With HSE06, we obtain for BaMnFeF₇ [P2₁/c, #14] a calculated bandgap energy of 2.86 eV.